Computed values

Q: What does GFN1-xTB (tight binding) give for AsGaAlP3 [P3m1]?
A: The volume of the conventional unit cell is 136.8 Å³ and the number of atoms in the cell is 6.

Task: estimate the HSE06 result for rhombohedral Al3 Mg3 N5 [R3m].
Answer: unit cell volume (hexagonal axes) 360.4 Å³, number of formula units Z 3 and volume per atom 10.92 Å³

Q: What does PBEsol give for BaTaO3 [Pm-3m]?
A: The unit cell volume is 68.08 Å³ and the number of atoms in the cell is 5.

Task: estimate the r2SCAN result for orthorhombic Co4 Ge2 Hf2 Si2 Zr1 [Immm].
Answer: unit cell volume 310.4 Å³ and number of formula units Z 2

Q: What does r2SCAN+U give for rhombohedral Cl3 F3 Mn2 Na2 [R32]?
A: The volume of the conventional unit cell (hexagonal axes) is 543.3 Å³ and the number of formula units Z is 3.

Q: What does PBE give for hcp yttrium [P6$_3$/mmc]?
A: The cell volume is 65.64 Å³ and the number of atoms in the cell is 2.

Task: estimate the PET-OMat-S (machine-learned potential) result for rhombohedral Al1 Mn2 S8 V3 [R-3m].
Answer: unit-cell volume (hexagonal axes) 781.2 Å³ and number of formula units Z 3

Task: estimate the r2SCAN+rVV10 result for tetragonal Br1 O2 P1 [P4$_1$].
Answer: unit cell volume (16 atoms) 287.0 Å³

Task: estimate the r2SCAN result for tetragonal HfGeO$_4$ (hafnium germanate) [I-4m2].
Answer: cell volume V 146.8 Å³ and number of atoms in the cell 12

Q: What does r2SCAN+rVV10 give for rhombohedral Nb1 Se2 Tl2 [R3m]?
A: The unit cell volume (hexagonal axes) is 380.6 Å³ and the number of atoms in the cell is 15.

Task: estimate the r2SCAN result for monoclinic As1 La12 P1 S10 [C2/m].
Answer: volume of the conventional unit cell (48 atoms) 1249 Å³

Task: estimate the r2SCAN result for monoclinic Al2 B4 Cr3 Mn1 [Cm].
Answer: unit cell volume (20 atoms) 183.6 Å³ and volume per atom 9.179 Å³

Q: What does PBEsol give for tetragonal Hg2 Mg1 [I4/mmm]?
A: The unit cell volume is 126.7 Å³, the number of atoms in the cell is 6 and the volume per atom is 21.11 Å³.

Task: estimate the r2SCAN+rVV10 result for monoclinic CsTlCl$_3$ (cesium thallium trichloride) [P2$_1$/c].
Answer: unit cell volume 670.8 Å³ and number of formula units Z 4

Q: What does SevenNet-l3i5 (machine-learned potential) give for cubic In1 Li2 Pr1 [Fm-3m]?
A: The unit-cell volume is 349.4 Å³ and the number of atoms in the cell is 16.

Task: estimate the r2SCAN result for hexagonal Cs1 Ge2 [P6$_3$/mmc].
Answer: conventional cell volume 188.1 Å³ and number of formula units Z 2

Q: What does r2SCAN give for trigonal K4 S3 Se1 [P3m1]?
A: The unit cell volume is 248.4 Å³, the number of formula units Z is 1 and the volume per atom is 31.05 Å³.

Q: What does PBEsol give for Ca2PdAu3Ga2 [P3m1]?
A: The volume of the unit cell is 157.2 Å³ and the number of atoms in the cell is 8.

Q: What does PBE give for monoclinic Cs3 Cu4 Se4 [P2/m]?
A: The volume of the conventional unit cell is 329.3 Å³ and the number of atoms in the cell is 11.

Task: estimate the HSE06 result for monoclinic In2 S2 Te2 Y1 [Cm].
Answer: volume of the unit cell 403.3 Å³, number of formula units Z 2 and volume per atom 28.80 Å³

Task: estimate the PET-OMat-S (machine-learned potential) result for tetragonal Mo5 Nb1 Ru4 [P4/mmm].
Answer: cell volume (Z = 1) 154.4 Å³

Task: estimate the r2SCAN result for Ag8SiS6 [Pmn21].
Answer: unit-cell volume (30 atoms) 595.5 Å³ and volume per atom 19.85 Å³

Task: estimate the SevenNet-l3i5 (machine-learned potential) result for AlSb (aluminium antimonide).
Answer: unit cell volume 242.7 Å³ and number of formula units Z 4

Q: What does HSE06 give for orthorhombic La2 O5 Ti1 [Cmcm]?
A: The unit cell volume (32 atoms) is 505.9 Å³.